Within LDA, HfS₂ (space group I4̄2d) is found to have a unit cell volume of 304.4 Å³, a number of formula units Z of 4 and a volume per atom of 25.36 Å³.